DFT results

Within r²SCAN+U, CrGaO6Te (#102) is found to have an electrons per atom (filled shells, Te 5s) of 0.7, a band centre from the valence band top (filled shells, Te 5s) of -10.53 eV, an electrons per atom (filled shells, Te 5p) of 1.3, a band centre from the valence band top (filled shells, Te 5p) of -6.36 eV, an electrons per atom (filled shells, O 2p) of 5.0 and a band centre from the valence band top (filled shells, O 2p) of -3.49 eV.
Co5(HPO4)2(PO4)2·4H2O (#15) was studied in r²SCAN+U, where its electrons per atom (filled shells, Co 3d) equals 7.2, its band centre from the valence band top (filled shells, Co 3d) equals -2.29 eV, its electrons per atom (filled shells, H 1s) equals 0.4, its band centre from the valence band top (filled shells, H 1s) equals -8.09 eV, its electrons per atom (filled shells, P 3p) equals 1.1 and its band centre from the valence band top (filled shells, P 3p) equals -5.70 eV.
Within r²SCAN+rVV10, CoSeTe (#156) is found to have an electrons per atom (filled shells, Se 4p) of 4.4 and a band centre from the Fermi level (filled shells, Se 4p) of -3.58 eV.
MnNa3Np2Te6 (#12) was studied in r²SCAN+rVV10, where its electrons per atom (filled shells, Mn 3d) equals 5.3, its band centre from the Fermi level (filled shells, Mn 3d) equals -3.45 eV, its electrons per atom (filled shells, Np 6d) equals 2.2, its electrons per atom (filled shells, Np 5f) equals 4.1, its band centre from the Fermi level (filled shells, Np 5f) equals -0.91 eV and its electrons per atom (filled shells, Te 5s) equals 1.7.